First-principles data

According to r2SCAN meta-GGA, hexagonal RbAmO2(CO3) (space group P6_3/mmc) has an electron effective mass of 19.00 electron masses.
At the r2SCAN meta-GGA level, hexagonal UTi (space group P6/mmm) shows a largest atomic moment of 0.38 μB, a magnetisation of 0.04 T and a size of the spin polarisation at Fermi level of 13 %.
At the r2SCAN meta-GGA level, monoclinic LaMgPtAl (space group C2/m) shows an elastic constant (C46) of 8.5 GPa.
At the r2SCAN+rVV10 with HSE06 band edges level, Sb vacancy in InGaAlSb3 (space group Imm2) (site 2b at 0 0.5 0.91, in the growth that favours it most) (remark: further charges may be stable) shows a formation energy with Fermi level in mid gap of 1.93 eV.
At the r2SCAN meta-GGA level, the (110) monoclinic BaSn2O3 surface (space group C2/c) (top layer O, then 2 Sn, O and Ba2O2, from the bulk band edges) shows a surface ionization energy of 4.5 eV.
According to DFT (PBEsol), monoclinic Na2ScMnSe4 (space group P2/m) has a density of states within about 0.4 eV of the Fermi level of 0.236 states/eV per atom, a spin polarisation near the Fermi level of 82.92 %, a shear modulus (Hill average) of 24.95 GPa, a Young's modulus (Hill average) of 63.61 GPa, a highest zone-centre vibration of the computed cell of 264.8 cm⁻¹ and a largest spin moment on one atom of 3.763 μB.
At the r2SCAN meta-GGA level, monoclinic Yb4AmO(BO3)3 (space group Cm) shows a states at the Fermi level of 0.90 per eV per atom.
At the r2SCAN meta-GGA level, the (001) orthorhombic HfZr2C3 surface (space group Immm) shows a surface energy of 1.8 J/m².
According to the RPA on formation and cohesion (on r2SCAN's orbitals), cristobalite-type BAsO4 (space group I-4) has a cohesive energy by the RPA of 4.95 eV per atom.
According to HSE06 hybrid DFT, Pb2Sn2SeTe3 (space group R3m) (-1% biaxial strain in the (0001) plane) has a volume of 32 Å³ per atom.
At the r2SCAN+rVV10 level, monoclinic Sr2Ca3LaTe6 (space group C2/m) shows an electrons per atom (filled shells, La 5d) of 2.1, an electrons per atom (filled shells, La 4f) of 0.2, a band centre from the Fermi level (filled shells, La 4f) of -2.92 eV, an electrons per atom (filled shells, Te 5s) of 1.8, a band centre from the Fermi level (filled shells, Te 5s) of -12.12 eV and an electrons per atom (filled shells, Te 5p) of 5.2.
At the r2SCAN meta-GGA level, CaScPt2Al (space group I-4m2) shows a wavelength (dip in reflectance) of 420 nm and a reflectance (dip in reflectance) of 33 %.
At the r2SCAN meta-GGA level, orthorhombic SrCaAl4O8 (space group Imm2) shows a mean Bader charge (Sr) of 1.68 e, a mean Bader charge (Ca) of 1.63 e, a mean Bader charge (Al) of 2.56 e and a mean Bader charge (O) of -1.69 e.
According to HSE06 hybrid DFT, Ge in place of Ga at the interface of Pt(311) on GaN(10-10) (2.02×10¹⁴ per cm²) (remark: a lone dopant may differ; an idealized interface; the same calculation in r2SCAN failed its lab check on Si and Ge) has a shift of the electron barrier (doped less clean) of -0.40 eV.
As measured, Sr0.6Ba0.4Nb2O6 (alloy) has a refractive index of 2.31 (at 632.8 nm, polycrystalline sol-gel film on fused silica, ellipsometry). According to r2SCAN shifted to the HSE06 gap, Ba2Sr3Nb10O30 (space group P1) has a refractive index at long wavelengths of 2.16, an electronic permittivity of 4.65, a refractive index at 589 nm of 2.23, a birefringence at long wavelengths of 0.076, a birefringence at 589 nm of 0.088 and a Abbe number of 23.
According to r2SCAN+DMFT at 600 K with a fixed double counting, paramagnetic, tetragonal Fe4CoSiB2 (space group I4/mcm) (double counting: fixed, bands: r2scan, kelvin: 600) has a paramagnet's gap by DMFT of 0.0 eV, a paramagnet's largest lasting local moment along one axis by DMFT of 0.76 μB and a largest instantaneous local moment along one axis by DMFT of 1.86 μB.